| compound | symmetry | system | method | remark | result |
|---|---|---|---|---|---|
| Rb2CoCrSe4 | Fddd | - | r2SCAN+rVV10 | - | distance to the convex hull 43 meV atom⁻¹; cohesive energy E_c 3.54 eV/atom; ρ_calc 4.35 g/cc |
| Sr2Pd3Sn4 | Fmmm | - | r2SCAN | - | Pd 4d electron count per atom (filled states) 9.4; barycentre of the filled part of the Pd 4d band referenced to the Fermi energy -3.14 eV; Sn 5s electron count per atom (filled states) 1.6; barycentre of the filled part of the Sn 5s band referenced to the Fermi energy -7.17 eV; Sn 5p electron count per atom (filled states) 2.8; barycentre of the filled part of the Sn 5p band referenced to the Fermi energy -2.65 eV |
| Na2PdS2 | Immm | - | PET-OMat-S+D3(BJ) (machine-learned potential) | - | lowest optical-branch frequency at the BZ center (negative for an imaginary mode) 99.90 1/cm |
| Ta3Mo12Co | Pm-3m | - | r2SCAN | - | bulk elastic modulus 252 GPa |
| IrSbP | P21/c | - | r2SCAN | - | E_f -0.65 eV/atom |
| Ag2HgSnSeS3 | Cm | - | r2SCAN+rVV10 | - | bulk elastic modulus 51 GPa |
| Ga5P4As | R3m | in the unit cell of Ga5P4Sb | r2SCAN | - | lowest optical-branch frequency at the BZ center (negative for an imaginary mode) 54.95 1/cm |
| CoBe3 | I4/mmm | - | r2SCAN | - | E_f -0.22 eV/atom |
| MgHgZn2Te4 | P-4m2 | - | PBEsol+D3 | - | hole effective mass (harmonic mean over directions) 0.211 m_0; G_H 14.59 GPa; VRH-averaged elastic modulus E 40.25 GPa; elastic constant C11 83.87 GPa; elastic constant C12 34.13 GPa |
| RbRa2BiO5 | Immm | - | r2SCAN | - | E_f -1.96 eV/atom |
| Tl2NiAsF6 | P-1 | - | r2SCAN+U | - | EFG tensor eigenvalue V_zz for Tl -3.26 ×10²¹ V/m²; asymmetry parameter η of the Tl EFG tensor 0.81; EFG tensor eigenvalue V_zz for Ni -4.97 ×10²¹ V/m²; asymmetry parameter η of the Ni EFG tensor 0.11; magnitude of the Ni quadrupole coupling constant 19.5 MHz; highest pure quadrupole resonance frequency of nickel 9.75 MHz |
| BeWO4 | Pm-3n | - | HSE06 | - | atomic volume 23.3 Å³/atom |
| Y2Sc5InN8 | R3m | neutral vacancy on the Y sublattice (site 2 of 2), 48-site supercell | r2SCAN+rVV10 | doubtful: the moment doesn't fit the electron count, so bands are partly filled on this k-mesh | net spin magnetic moment per cell 1.626 Bohr magnetons; maximum local spin moment 0.318 Bohr magnetons |
| MgTi2Au3 | P4/mmm | - | HISS | - | calculated band gap 0.00 eV |
| CaMn3N3 | P21/m | - | r2SCAN | - | atomic volume 11.6 Å³/atom |
| Mg2Cu2Al | Immm | - | PBEsol | - | lowest optical-branch frequency at the BZ center (negative for an imaginary mode) 128.0 1/cm; λ_ep 0.280; electronic mean free path at T = 300 K 18.10 nm |